intermetallic AlCu (R-3m)
functional: PBE
conventional cell volume (hexagonal axes): 168.2 Å³
number of atoms in the cell: 12
volume per atom: 14.02 Å³

indium gallium telluride InGaTe2 (I4/mcm)
functional: BEEF-vdW
unit cell volume: 523.9 Å³
number of formula units Z: 4
volume per atom: 32.75 Å³

Hf4TiCrC2N4 (Amm2)
functional: PET-OMat-S (machine-learned potential)
conventional cell volume (Z = 2): 271.7 Å³
volume per atom: 11.32 Å³

intermetallic Pd2Co7Sn3 (P3m1)
functional: PBEsol
conventional cell volume: 160.6 Å³
number of atoms in the cell: 12

Zr6TiGeO16 (C2)
functional: PBE
conventional cell volume: 541.7 Å³
number of atoms in the cell: 48

SiGe7 (P-4m2)
functional: Tersoff (force field)
volume of the unit cell (8 atoms): 178.2 Å³
volume per atom: 22.28 Å³

Ga2B2As3Sb (P3m1)
functional: PET-MAD-S 1.6 (machine-learned potential)
unit cell volume: 153.7 Å³
number of formula units Z: 1

Zn5CdSe6 (P31m)
functional: WC
conventional cell volume: 285.8 Å³
number of atoms in the cell: 12

intermetallic Au13Zn3 (P4mm)
functional: r2SCAN
volume of the unit cell (Z = 1): 270.2 Å³
volume per atom: 16.89 Å³

trisodium orthovanadate (Na3VO4) (R3m)
functional: r²SCAN+rVV10
cell volume V (hexagonal axes, 24 atoms): 294.2 Å³

intermetallic TaRu7 (P-6m2)
functional: r2SCAN
unit cell volume (Z = 1): 112.1 Å³

platinum cobalt selenide PtCoSe2 (R-3m)
functional: PBE
conventional cell volume (hexagonal axes, Z = 3): 220.2 Å³